Calculated properties

RbNa2YCl6 in R3
functional: TASK
theoretical band gap: 7.07 eV

La2TiO5 in Pnma, interstitial H, in the growth that favours it most
functional: r2SCAN with HSE06 band edges
formation energy with Fermi level in mid gap: 0.57 eV

LuZrGe₄ in Amm2
functional: DFT-r2SCAN
width of hyperbolic range: 0.00 eV
mean interband ε2 from 800 to 2500 nm: 37

ordered Y₂Se₀.₅S₂.₅ in Immm
functional: r2SCAN+rVV10
nearest neighbours (Y–S): 2.68 Å
nearest neighbours (Y–Se): 2.82 Å

Y₆Cu₅Ag in Cmmm
functional: DFT-r2SCAN
plasma frequency: 4.80 eV
rms Fermi velocity: 5.91 ×10⁵ m/s
resistivity times mean free path: 13.0 ×10⁻¹⁶ Ω m²
lowest plasma frequency: 4.65 eV
highest plasma frequency: 4.90 eV
resistivity times mean free path along best axis: 12.4 ×10⁻¹⁶ Ω m²

Rb3RhIrI9 in P-6m2, (10-10) surface, against: TiO2
functional: r2SCAN+rVV10
remark: about 0.5 eV more on a face of like energy
surface semilocal ionisation energy: 5.27 eV
surface semilocal electron affinity: 4.21 eV

Hf2ZrC3 in P-3m1
functional: DFT-r2SCAN
quadrupole coupling size (Zr): 0.861 MHz
highest NQR line (Zr): 0.258 MHz

C₁₁H₉FN₂O₅ in P-1
functional: r2SCAN+rVV10
hole mass (along [01−1]): 4.2 m_e

AsP₃Se₆ in Cm
functional: HSE06+D3
mean distance from P to its 3 nearest neighbours: 2.399 Å
mean distance from As to its 3 nearest neighbours: 2.433 Å

Ag₂MgSnTe₄ in I-42m
functional: r2SCAN+SOC
remark: The undoped crystal's own electrons and holes change the coefficient by 10 μV/K or more up to 10¹⁹ per cm³ at 600 K and up to 10¹⁹ at 900 K, and the second set's often at heavier doping and lower temperature too. Those values, of which some even have their sign reversed, hang on the gap, and on giving electrons and holes the same relaxation time. r2SCAN usually makes a gap too narrow. HSE06 gives these bands a gap of 0.64 eV
undoped carriers of each sign (300 K): 1.8e+16 per cm³
undoped carriers of each sign (600 K): 1e+18 per cm³
undoped carriers of each sign (900 K): 7.3e+18 per cm³

FeIn₂SbO₇ in Imma
functional: r2SCAN+U
elastic constant (C44): 58.1 GPa
elastic constant (C55): 63.4 GPa
elastic constant (C66): 120 GPa

Na₃SbO₄ in P2/c, positive charge carriers (holes)
functional: r2SCAN+SOC
remark: The holes are so heavy that they may hop rather than move in bands, which the calculation assumes
highest power factor over relaxation time (300 K): 18 ×10¹⁰ W/(m K² s)
highest power factor over relaxation time (600 K): 16 ×10¹⁰ W/(m K² s)
highest power factor over relaxation time (900 K): 14 ×10¹⁰ W/(m K² s)